{"formula": "Hf2W5N7", "sg": "C2/m", "xc": "GGA-PBE", "cell volume V [Å³]": 330.0, "number of atoms in the cell": 28}
{"formula": "CdV2(P2O7)2", "sg": "P-1", "xc": "r²SCAN+U", "unit-cell volume (21 atoms) [Å³]": 250.1}
{"formula": "YSiO", "sg": "R-3m", "xc": "r²SCAN", "volume of the conventional unit cell (hexagonal axes, 18 atoms) [Å³]": 309.9}
{"formula": "MnGeO3", "sg": "R32", "xc": "rigid-ion Morse (force field)", "remark": "not the ground state", "conventional cell volume (hexagonal axes, 30 atoms) [Å³]": 310.5}
{"formula": "Cu5BO3Se", "sg": "P1", "xc": "r²SCAN+rVV10", "conventional cell volume (Z = 8) [Å³]": 1043}
{"formula": "Sn3SeTeS", "sg": "C2", "xc": "N12", "remark": "doubtful: the cells may differ in a second way, such as a distortion that only some of them made, so their differences needn't come from the stated change", "volume of the unit cell (12 atoms) [Å³]": 335.6}
{"formula": "AgPdTe4", "sg": "C2/m", "xc": "r²SCAN+rVV10", "unit cell volume [Å³]": 308.6, "number of atoms in the cell": 12}
{"formula": "ZrTa2C3", "sg": "P-3m1", "xc": "PET-OMAD-S (machine-learned potential)", "cell volume (6 atoms) [Å³]": 68.65}
{"formula": "Ba2SbAsO6", "sg": "Cm", "xc": "SevenNet-l3i5+D3(BJ) (machine-learned potential)", "volume of the conventional unit cell [Å³]": 604.3, "number of formula units Z": 4}
{"formula": "WTa3N2", "sg": "Imm2", "xc": "PET-MAD-S 1.6 (machine-learned potential)", "unit-cell volume (Z = 2) [Å³]": 155.3}
{"formula": "NaCdPO4", "sg": "I-4", "xc": "MACE-MPA-0+D3(BJ) (machine-learned potential)", "volume of the conventional unit cell [Å³]": 217.9, "number of formula units Z": 2}
{"formula": "Y3Sc2InN6", "sg": "C2/m", "xc": "HSE06", "volume of the unit cell [Å³]": 316.3, "number of atoms in the cell": 24, "volume per atom [Å³]": 13.18}
{"formula": "Rb4AgAu3", "sg": "Im-3m", "xc": "r²SCAN", "cell volume V [Å³]": 562.4, "number of atoms in the cell": 16}
{"formula": "AgSbBr4", "sg": "P3m1", "xc": "PBE+D3(BJ)", "conventional cell volume (Z = 1) [Å³]": 186.8}
{"formula": "Zr3Fe2Cu", "sg": "P4/mmm", "xc": "EAM (force field)", "cell volume V [Å³]": 94.94, "number of atoms in the cell": 6, "volume per atom [Å³]": 15.82}
{"formula": "Ru6CoAg", "sg": "Pm-3", "xc": "MACE-MPA-0 (machine-learned potential)", "unit cell volume (Z = 1) [Å³]": 114.0}
{"formula": "HfNF", "sg": "F-43m", "xc": "PET-MAD-S 1.6+D3(BJ) (machine-learned potential)", "unit-cell volume (12 atoms) [Å³]": 134.6}
{"formula": "Be2MgHgSe4", "sg": "I-4", "xc": "PET-OMat-S (machine-learned potential)", "unit cell volume [Å³]": 356.2, "number of formula units Z": 2, "volume per atom [Å³]": 22.26}
{"formula": "Zn3InGaO6", "sg": "R3m", "xc": "PET-MAD-S 1.6 (machine-learned potential)", "volume of the unit cell (hexagonal axes, Z = 3) [Å³]": 387.3, "volume per atom [Å³]": 11.74}
{"formula": "Lu2O2HF", "sg": "R3m", "xc": "HSE06", "unit cell volume (hexagonal axes, 18 atoms) [Å³]": 220.5, "volume per atom [Å³]": 12.25}
{"formula": "TlBiHg2S4", "sg": "P2/c", "xc": "r²SCAN+rVV10", "volume of the unit cell [Å³]": 413.3, "number of formula units Z": 2}
{"formula": "BaLaNaS3", "sg": "Cmcm", "xc": "MACE-MPA-0 (machine-learned potential)", "unit cell volume [Å³]": 666.8, "number of atoms in the cell": 24, "volume per atom [Å³]": 27.78}
{"formula": "Cs2PbO3", "sg": "Cmcm", "xc": "AM05", "conventional cell volume [Å³]": 545.6, "number of formula units Z": 4}
{"formula": "MoPtCo", "sg": "Cmmm", "xc": "r²SCAN", "unit cell volume (12 atoms) [Å³]": 163.2}